Task: estimate the r2SCAN result for tetragonal intermetallic Sc$_2$PdIn (space group P4/mmm).
Answer: unit cell volume (4 atoms) 80.84 Å³

Task: estimate the HSE12s result for tetragonal intermetallic Ti$_6$IrPd (space group I4/mmm).
Answer: volume of the unit cell (Z = 2) 254.5 Å³

Task: estimate the r2SCAN result for Mg2B3 (space group C2/m).
Answer: unit cell volume 134.2 Å³, number of atoms in the cell 10 and volume per atom 13.42 Å³

Task: estimate the PBEsol result for rhombohedral Mg$_5$Be$_2$Se$_3$Te$_4$ (space group R3m).
Answer: unit cell volume (hexagonal axes) 1131 Å³ and number of formula units Z 3

Task: estimate the rVV10 result for monoclinic W$_3$S$_4$Te$_2$ (space group Cm).
Answer: volume of the unit cell (Z = 2) 382.5 Å³

Q: What does PBE give for hexagonal intermetallic Ti$_2$VIr$_3$Ga$_3$ (space group P6$_3$/mcm)?
A: The conventional cell volume is 264.4 Å³ and the number of atoms in the cell is 18.

Q: What does PET-OMAD-S (machine-learned potential) give for orthorhombic SnGe (tin germanide) (space group Pmma)?
A: The unit cell volume (4 atoms) is 114.2 Å³.

Task: estimate the HSE06 result for CdI2-type GeI$_2$ (space group P$\bar{3}$m1).
Answer: unit cell volume (Z = 1) 121.9 Å³

Task: estimate the SevenNet-l3i5 (machine-learned potential) result for cubic intermetallic LaIn$_3$ (space group Pm$\bar{3}$m).
Answer: unit-cell volume 110.2 Å³ and number of formula units Z 1

Q: What does PET-MAD-S 1.6+D3(BJ) (machine-learned potential) give for ZnSiN2 (space group R3m)?
A: The volume of the unit cell (hexagonal axes) is 123.8 Å³ and the number of formula units Z is 3.

Q: What does PET-OMAD-S (machine-learned potential) give for trigonal intermetallic La$_6$AuAg$_2$ (space group P$\bar{3}$m1)?
A: The cell volume is 257.6 Å³ and the number of atoms in the cell is 9.

Task: estimate the AM05 result for tetragonal intermetallic LaY$_3$Ag$_2$ (space group P4/mmm).
Answer: conventional cell volume (6 atoms) 158.8 Å³

Q: What does r2SCAN give for NiRu (space group Pmmn)?
A: The volume of the unit cell is 48.48 Å³, the number of formula units Z is 2 and the volume per atom is 12.12 Å³.

Q: What does PBE give for cubic Nd$_4$IrNi$_6$Si$_6$ (neodymium iridium nickel silicide) (space group Im$\bar{3}$m)?
A: The unit-cell volume (Z = 2) is 556.9 Å³.

Q: What does r2SCAN give for orthorhombic LuScNi$_3$B$_6$ (lutetium scandium nickel boride) (space group Amm2)?
A: The volume of the unit cell (Z = 2) is 216.0 Å³.

Task: estimate the r2SCAN result for hexagonal intermetallic PmAl$_3$ (space group P6$_3$/mmc).
Answer: conventional cell volume 165.4 Å³ and number of atoms in the cell 8